compound  space group  method  constant-volume heat capacity at 50 K [J/(mol K)]  constant-volume heat capacity at 100 K [J/(mol K)]  constant-volume heat capacity at 200 K [J/(mol K)]  constant-volume heat capacity at 298 K [J/(mol K)]  constant-volume heat capacity at 600 K [J/(mol K)]  constant-volume heat capacity at 1000 K [J/(mol K)]  experiment
Sc2SnTe4  C2/m  r2SCAN+rVV10  85.4  136.5  163.1  169.4  172.9  174.3  -
Al₃K₄Si₃O₁₂Cl  P4̄3n  DFT (r2SCAN)  78  191  324  402  508  547  -
IrLaGe  I4₁md  DFT (r2SCAN)  35.4  57.3  69.3  72.3  74.1  74.7  -
orthorhombic Sr₂Ge  -  DFT (r2SCAN)  39.0  61.8  71.1  73.2  74.4  74.7  -
TlCl  Cmcm  r2SCAN+rVV10  32.8  44.0  48.2  49.2  49.6  49.8  TlCl (Pm-3m): heat capacity 50.9 J/(mol K) (298 K)
CrAlZnS₄  Imma  DFT (r2SCAN)  21.7  70.0  130.2  151.9  168.7  172.2  -
Sr₂BaNa₃Sb₃  Amm2  r2SCAN+rVV10  107.1  178.2  211.5  218.7  223.2  224.1  -
AlB2-type BaGa2  P6/mmm  DFT (r2SCAN)  38.4  60.3  70.5  72.9  74.4  74.7  -
TiGa₂CoO₆  R3  r2SCAN+U  18  66  145  188  231  242  -
Cs₂SnI₆O₁₈  R3̄  DFT (r2SCAN)  165  302  451  529  624  653  -
CsFe₃Se₂O₆F₆  P3̄m1  r2SCAN+U  85  182  301  360  421  437  -
tetragonal ZnNi  -  DFT (r2SCAN)  10.2  29.0  42.8  46.6  49.0  49.6  -
MnZnTe₂  R3m  r2SCAN+rVV10  42.8  73.6  91.6  96.0  98.8  99.6  -
Ba3YFe2O9  P3m1  r2SCAN+U  68  150  256  306  354  366  -
Cr₂PO₄I  P2₁/c  r2SCAN+U  33.6  72.8  119.2  144.8  178.4  191.2  -
Al₅AuTe₈  P4̄2m  r2SCAN+rVV10  143  228  302  326  343  347  -